DFT results

AlHfPt in Pnma by r2SCAN meta-GGA => density 12.76 g/cm³, energy above competing phases 23 meV/atom, cohesive energy 6.31 eV/atom, states at Fermi level 0.45 per eV per atom
CsBrF in Pmma by r2SCAN meta-GGA => density 4.19 g/cm³, cohesive energy 2.89 eV/atom
RuPo2 in C2/m by r2SCAN+rVV10 => density 10.94 g/cm³, energy above competing phases 91 meV/atom, cohesive energy 3.83 eV/atom, states at Fermi level 0.72 per eV per atom
Fe5NiPt2 in P-4m2 by r2SCAN meta-GGA => density 11.58 g/cm³, energy above competing phases 45 meV/atom, cohesive energy 5.10 eV/atom, states at Fermi level 0.54 per eV per atom
Li2ZnCl4 in I-42m by r2SCAN meta-GGA => density 2.25 g/cm³, energy above competing phases 5 meV/atom
Eu<sub>3</sub>Ge<sub>5</sub> in P-62m by r2SCAN+rVV10 => density 7.11 g/cm³, energy above competing phases 9 meV/atom, cohesive energy 4.13 eV/atom, states at Fermi level 0.68 per eV per atom
ZrTa2Os2Ir in Imma by r2SCAN meta-GGA => density 17.16 g/cm³, energy above competing phases 97 meV/atom, cohesive energy 8.00 eV/atom, states at Fermi level 0.64 per eV per atom
B<sub>2</sub>Na<sub>2</sub>O<sub>13</sub>Te<sub>3</sub> in P1 by r2SCAN meta-GGA => density 5.21 g/cm³, cohesive energy 4.44 eV/atom
B<sub>2</sub>MnO<sub>6</sub>Si in R-3 by r2SCAN+U => density 3.84 g/cm³
In<sub>8</sub>RhY<sub>2</sub> in P4/mmm by r2SCAN meta-GGA => density 7.73 g/cm³, energy above competing phases -2 meV/atom, cohesive energy 3.53 eV/atom, states at Fermi level 0.36 per eV per atom
LuAl2F9 in P-3m1 by r2SCAN meta-GGA => density 3.98 g/cm³, energy above competing phases 45 meV/atom, cohesive energy 5.62 eV/atom
ILaSi in R-3m by r2SCAN+rVV10 => density 5.32 g/cm³, energy above competing phases -22 meV/atom, cohesive energy 4.78 eV/atom, states at Fermi level 0.30 per eV per atom
CoVMoO6 in P-421m by r2SCAN meta-GGA => density 5.38 g/cm³, energy above competing phases 42 meV/atom, cohesive energy 5.62 eV/atom
scheelite-type YVO4 in I41/a by r2SCAN meta-GGA => density 4.78 g/cm³, energy above competing phases 23 meV/atom, cohesive energy 6.63 eV/atom [experimental value: YVO4 (I41/amd): density = 4.22 g/cm³ (298 K)]
CuPS in C2221 by r2SCAN meta-GGA => density 4.08 g/cm³, cohesive energy 3.67 eV/atom
GaHfPt in P-62c by r2SCAN meta-GGA => density 14.27 g/cm³, cohesive energy 6.00 eV/atom, states at Fermi level 0.34 per eV per atom
BeAlB in F-43m by r2SCAN+rVV10 => density 2.57 g/cm³, cohesive energy 4.73 eV/atom, states at Fermi level 0.015 per eV per atom
CoH<sub>6</sub>Sc in R-3m by r2SCAN meta-GGA => density 3.43 g/cm³, energy above competing phases 83 meV/atom, cohesive energy 3.06 eV/atom
GeTe<sub>3</sub>Ti in Pnma by r2SCAN+D4 => density 5.66 g/cm³, energy above competing phases 29 meV/atom, states at Fermi level 0.08 per eV per atom
nickel(III) phosphate in P3<sub>1</sub>21 by r2SCAN meta-GGA => density 3.32 g/cm³, energy above competing phases 115 meV/atom, cohesive energy 4.94 eV/atom
AlPPt<sub>5</sub> in P4/mmm by r2SCAN meta-GGA => density 16.39 g/cm³, energy above competing phases -31 meV/atom, cohesive energy 5.72 eV/atom, states at Fermi level 0.12 per eV per atom
Mg<sub>2</sub>Pt in I4/mcm by r2SCAN+rVV10 => density 7.28 g/cm³, energy above competing phases -12 meV/atom, cohesive energy 3.95 eV/atom, states at Fermi level 0.25 per eV per atom
La4Cu3ReO12 in R3m by r2SCAN meta-GGA => density 6.14 g/cm³, energy above competing phases 97 meV/atom, cohesive energy 5.87 eV/atom
GeNaNpO<sub>6</sub> in P312 by r2SCAN meta-GGA => density 5.97 g/cm³, energy above competing phases 213 meV/atom, cohesive energy 5.06 eV/atom